With r²SCAN, we obtain for V2MoMn3 (P4/mmm) a unscreened plasma energy of free electrons of 4.65 eV, a least unscreened plasma energy over polarisations of 4.24 eV, a lowest plasmon of 11.48 eV, a sunlight absorbed by an opaque piece of 43 %, a daylight through a 10 nm film of 24 % and a width of hyperbolic range of 0.00 eV.